We ran DFT-HSE06 on C2H4CdN8O2 (space group P-1, No. 2) and found that its calculated direct band gap is 4.85 eV and its bandgap calculated with spin–orbit coupling (SOC) is 4.85 eV.

We ran DFT-r2SCAN on a neutral S vacancy (site 3 of 4) in CdS (space group R3m) (32-atom cell, Cd-rich) and found that its formation energy E_f is 1.44 eV.

When the point defect Si_As in TaRuAs (space group F-43m, No. 216) (growth conditions most conducive to defect formation) is calculated with r2SCAN with HSE06 band edges, the defect formation energy at the valence band maximum (q = 0) is 1.28 eV and the defect formation energy at the valence band maximum (q = -1) is 1.29 eV.

We ran DFT-r2SCAN on CdZnSnSe4 (space group I-4) (+1% biaxial strain in the (001) plane) and found that its calculated band gap Eg is 1.32 eV.

When IrPt2AgO6 (space group R3) is calculated with r2SCAN+D3(BJ)-ATM, the cell volume per atom is 11.7 Å^3/atom.

When non-crystalline Fe-Nb-Ta (14 at.% Nb and 13 at.% Ta, balance Fe) is calculated with DFT-r2SCAN (remark: a learned potential made the glass), the dens. is 9.501 g/cm³, the mean coordination number is 12.735, the mean bond length ⟨d⟩ is 2.690 Å and the formation energy per atom is 0.137 eV per atom.

When LaAuAl (space group C2/m, No. 12) is calculated with DFT-r2SCAN, the electron-phonon coupling parameter is 0.362 and the mean free path of electrons at 300 K is 5.736 nm.

When the point defect Al_Mg in CsMgH3 (space group R-3m, No. 166) (Wyckoff site 3b, x = 0, y = 0, z = 0.5) is calculated with DD-RSH-CAM (remark: further charges may be stable), the donor level (+/0) above Ev is 4.58 eV, the donor level (+/0) below Ec is 0.43 eV, the acceptor level (0/-) above Ev is 4.99 eV and the acceptor level (0/-) below Ec is 0.02 eV.

We ran DFT-r2SCAN on Sc2Rh (space group Fddd, No. 70) and found that its saturation magnetization is 0.063 T and its spin polarization at the Fermi level is -7 %.

We ran rVV10 on a sheet of Sb2SeTe2 and found that its conduction band minimum below the vacuum level is 4.74 eV.

When CH4 (methane) (space group C2/c, No. 15) is calculated with CHGNet 0.3.0+D3(BJ) (machine-learned potential), the lowest zone-center optical phonon frequency (negative if imaginary) is 79.53 1/cm.

We ran DFT-r2SCAN on Ba2Zn2In (space group C2/m, No. 12) and found that its C_abs/V of a small sphere in water (400–700 nm) is 20 μm²/μm³ and its C_abs/V of a small sphere in water (700–1350 nm) is 6.6 μm²/μm³.